Simulation summary

According to r²SCAN, AlRh₂Li (Fm3̄m) has a bulk modulus (K) of 165 GPa, a modulus of rigidity of 77 GPa and a modulus of elasticity in tension of 200 GPa.
At the r²SCAN+rVV10 level, GaRhSr (P4/nmm) shows a bulk modulus (K) of 46 GPa, a modulus of rigidity of 31 GPa and a modulus of elasticity in tension of 76 GPa.
At the r²SCAN+rVV10 level, YNaTeSe (P3m1) shows a bulk modulus (K) of 39 GPa, a modulus of rigidity of 21 GPa and a modulus of elasticity in tension of 54 GPa.
At the r²SCAN level, K2GdCuMo2O10 (P-1) shows a bulk modulus (K) of 43 GPa, a modulus of rigidity of 21 GPa and a modulus of elasticity in tension of 54 GPa.
At the r²SCAN level, BiBaLi (P6₃/mmc) shows a bulk modulus (K) of 29 GPa, a modulus of rigidity of 23 GPa and a modulus of elasticity in tension of 55 GPa.